Computed values

Task: estimate the DFT-r2SCAN result for Ag8Au2Ga [C2/m, monoclinic].
Answer: volume 17.2 Å³/atom